triclinic AsS₂ [P1̄] by r²SCAN+rVV10 => electron effective mass m_n* (density of states) 1.5 mₑ, conduction-band effective DOS at 300 K 4.8e+19 cm^-3, E_CB2 − E_CB1 0.23 eV, effective mass of a hole (m*_h) 0.73 mₑ, hole density-of-states effective mass 2.5 mₑ, valence band effective density of states N_v at 300 K 9.7e+19 cm^-3
orthorhombic Am₂O₂(CO₃) [Cmcm] by DFT (r2SCAN) => electron effective mass m_n* (density of states) 3.1 mₑ, conduction-band effective DOS at 300 K 1.4e+20 cm^-3, E(next same-spin CB) − E(lowest CB) 0.00 eV, absolute energy difference between the majority- and minority-spin conduction band edges 1.98 eV, effective mass of a hole (m*_h) 6.4 mₑ, hole density-of-states effective mass 6.9 mₑ